formula	space group	functional	remark	result
trigonal VHf₂N₃	P-3m1	DFT (PBEsol)	doubtful	unit-cell volume (6 atoms) 62.77 Å³
CuPt-ordered In2PAs	R3m	MACE-MPA-0+D3(BJ) (machine-learned potential)	-	volume of the conventional unit cell (hexagonal axes, 12 atoms) 326.8 Å³
hexagonal BiPb₃	P-6m2	r2SCAN meta-GGA	-	unit cell volume (Z = 1) 124.4 Å³
rhombohedral Be₄CdS₄Te	R3m	DFT (PBE)	-	unit cell volume (hexagonal axes, Z = 3) 554.0 Å³
rhombohedral SrICl₃	R3m	r²SCAN+rVV10	-	volume of the conventional unit cell (hexagonal axes) 554.0 Å³; number of atoms in the cell 15
monoclinic BeCdMg₄S₃Te₃	Cm	r2SCAN meta-GGA	-	unit cell volume 629.0 Å³; number of atoms in the cell 24
triclinic GaFe₄Mn	P-1	r2SCAN meta-GGA	-	conventional cell volume 150.1 Å³; number of formula units Z 2
cubic Sn₂₃Hg₄	I-43m	r²SCAN+rVV10	-	unit cell volume 1751 Å³; number of formula units Z 2